Computed values

r²SCAN run on FeMg2YbH8 (P-3m1, no. 164) finished: E_f = -0.41 eV atom⁻¹
PBEsol+D3(BJ) run on Ga3AlP2Bi2 (P3m1, no. 156) (remark: doubtful: it includes the strain energy of another functional's geometry) finished: E_f = -0.03 eV atom⁻¹
PBEsol run on CdSe (P63/mmc) finished: E_f = -0.44 eV atom⁻¹ [observed: CdSe (hexagonal, P63mc): formation enthalpy -144.8 kJ/mol (298 K)]
r²SCAN run on NbTi3N4 (R3m, no. 160) finished: E_f = -1.75 eV atom⁻¹